First-principles data

C8H9F8N4NiP (P4/nmm) by r2SCAN+rVV10 → effective hole mass parallel to the ab plane 16 m0
KNaIn2Si2 (P4mm) by HSE06 hybrid DFT → calculated E_g 0.0 eV
Ba2ZnSb2 (Ibam) by r2SCAN+rVV10 and r2SCAN → α_e 1.08, polaronic binding energy of a conduction electron 19 meV, m*_pol (electron) 0.81 m0, Fröhlich electron-phonon coupling parameter for holes 0.923, h⁺ polaron binding energy 16 meV, polaron-renormalised hole mass 0.54 m0
InAsSe3 (Cmc21), Fe on As's site by r2SCAN+rVV10 with HSE06 band edges → ZPL energy for electron capture by the 0 charge state 0.72 eV, relaxation energy for electron capture in charge state 0 0.20 eV, mean phonon energy ħω for electron capture at q = 0 21 meV, lower bound on the electron–phonon coupling strength (Huang–Rhys S) for electron capture at defect charge 0 9.7, classical barrier for electron capture by multiphonon emission at a center of charge 0 0.33 eV, photoluminescence peak energy for radiative recombination of a conduction-band electron with the defect in charge state 0 0.52 eV
MnTe2 (Cmce) by r2SCAN+rVV10 → R at 589 nm 45.58 %, refractive index n (λ = 589 nm) 2.638, optical constant k at λ = 589 nm 2.481, refractive index n (λ = 193 nm) 1.637, optical constant k at λ = 193 nm 1.302
ZnGeAsP(001) surface (Cc), terminated by half a plane of AsP, with ZnGe beneath, from the bulk band edges by HSE06 hybrid DFT → E_vac − E_VBM 5.5 eV
ordered Hf3Te0.75S0.25 (P1), +3.6% biaxial strain in the (001) plane by r2SCAN meta-GGA → maximum distance from Hf to its first-shell neighbors 3.711 Å, strain component in the direction normal to (001) -2.456 %
Na2AuSb (Cmcm), n-type carriers by HSE06 with spin–orbit coupling → absolute Seebeck coefficient S(T = 300 K) at doping level N = 1e+18 cm⁻³ -383 uV/K, absolute Seebeck coefficient S(T = 300 K) at doping level N = 1e+19 cm⁻³ -198 uV/K, absolute Seebeck coefficient S(T = 300 K) at doping level N = 1e+20 cm⁻³ -68 uV/K